DFT results

[PBEsol] Nb4AsP3 [Cm]: density of states within about 0.4 eV of the Fermi energy = 0.265 states/eV per atom, G_VRH = 111.4 GPa, Young's modulus E in the Hill approximation = 280.9 GPa, ν_VRH = 0.261, longitudinal sound speed in the polycrystalline material = 7.005 km s⁻¹, shear sound speed (polycrystalline) = 3.982 km s⁻¹
[PBEsol] trigonal Sc2Se [P-3m1], neutral Se vacancy defect (Vac_Se), 27 atoms per supercell: density of states within about 0.4 eV of the Fermi energy = 1.197 states/eV per atom
[MS-PBEl] Ti6Ga2BC [C2/m]: density of states within about 0.4 eV of the Fermi energy = 0.656 states/eV per atom
[r2SCAN+SOC] tetragonal Nb2Pd [P4/nmm]: density of states within about 0.4 eV of the Fermi energy = 0.791 states/eV per atom
[HSE06] TiNi3Si4 [Pm]: density of states within about 0.4 eV of the Fermi energy = 0.354 states/eV per atom
[PBEsol] gamma′-AlCu3, Na substituting for Al (Na_Al), 25% Na doping: density of states within about 0.4 eV of the Fermi energy = 0.301 states/eV per atom
[r2SCAN] orthorhombic InPd8Sn2 [Immm]: density of states within about 0.4 eV of the Fermi energy = 0.317 states/eV per atom
[LDA] Pt6PdAl [P4/mmm]: density of states within about 0.4 eV of the Fermi energy = 0.950 states/eV per atom
[BLYP] In3S4 [Fd-3m], +1% uniaxial strain along [001], other dimensions held: density of states within about 0.4 eV of the Fermi energy = 0.339 states/eV per atom
[PBEsol] tetragonal Ga5RuU [P4/mmm], neutral Ru vacancy defect (Vac_Ru), 28 atoms per supercell: density of states within about 0.4 eV of the Fermi energy = 0.889 states/eV per atom, cell spin magnetic moment = 0.000 Bohr magnetons, maximum local spin moment = 1.709 Bohr magnetons
[optB86b-vdW] VIr7 [Fm-3m], neutral Ir vacancy (next to 12 Ir), 32-atom cell: density of states within about 0.4 eV of the Fermi energy = 0.835 states/eV per atom
[rMS-RPBEl] Mg4IrNiIn2 [P-6m2], Cd substituting for Mg (next to 3 In, 3 Ir, 4 Mg and 1 Ni), 1 in 16: density of states within about 0.4 eV of the Fermi energy = 0.455 states/eV per atom
[r2SCAN] tetragonal FeTi4Zn [P4/mmm]: density of states within about 0.4 eV of the Fermi energy = 0.730 states/eV per atom
[PBEsol] tetragonal AuPt2Zn [P4/mmm]: density of states within about 0.4 eV of the Fermi energy = 0.671 states/eV per atom, G_VRH = 60.79 GPa, Young's modulus E in the Hill approximation = 166.7 GPa, elastic constant C11 = 263.7 GPa, elastic constant C12 = 191.0 GPa, elastic constant C13 = 190.2 GPa
[r2SCAN] cubic FeHf2Ir [Fm-3m]: density of states within about 0.4 eV of the Fermi energy = 0.423 states/eV per atom, spin polarization ratio near the Fermi energy = 44.30 %, maximum local spin moment = 1.724 Bohr magnetons
[PBEsol] tetragonal Al5CoCu2Ni2 [P4mm], Pb substituting for Al (Pb_Al) (next to 6 Al, 4 Co and 4 Cu), 1-in-20 replacement: density of states within about 0.4 eV of the Fermi energy = 0.368 states/eV per atom, spin polarization ratio near the Fermi energy = -1.38 %, maximum local spin moment = 0.524 Bohr magnetons
[LDA+U] trigonal LaO9Ru3Sr2 [P-3m1]: density of states within about 0.4 eV of the Fermi energy = 0.710 states/eV per atom, spin polarization ratio near the Fermi energy = -8.52 %, maximum local spin moment = 0.758 Bohr magnetons
[OFR2] rhombohedral Ag3Bi6Ni2Pt [R-3], ε_biax = +0.5% in the (0001) plane: density of states within about 0.4 eV of the Fermi energy = 0.408 states/eV per atom
[r2SCAN+rVV10] Ta3Mo [Fm-3m], neutral Mo-on-Ta antisite (next to 4 Mo and 4 Ta), 32-atom cell: density of states within about 0.4 eV of the Fermi energy = 1.033 states/eV per atom
[TM] monoclinic Ge2S4Sc8SiSn [C2/m]: density of states within about 0.4 eV of the Fermi energy = 0.393 states/eV per atom
[r2SCAN] orthorhombic Nb3Ta2W [Cmmm]: density of states within about 0.4 eV of the Fermi energy = 1.159 states/eV per atom, maximum zone-centre vibrational frequency of the computational cell = 222.4 1/cm, mixing energy relative to Nb5W and Ta5W in the Cmmm structure = 1.496 meV/atom
[PBEsol] Cd6SSe3Te2 [P3m1]: density of states within about 0.4 eV of the Fermi energy = 0.251 states/eV per atom
[r2SCAN+SOC] rhombohedral Au6Ba2MgSi [R-3m], Ag substituting for Au (Ag_Au), 1-in-18 replacement: density of states within about 0.4 eV of the Fermi energy = 0.396 states/eV per atom
[OFR2] cubic AlIn7 [Fm-3m], Tl substituting for In (Tl_In) (next to 12 In), 1-in-28 replacement (remark: doubtful): density of states within about 0.4 eV of the Fermi energy = 0.579 states/eV per atom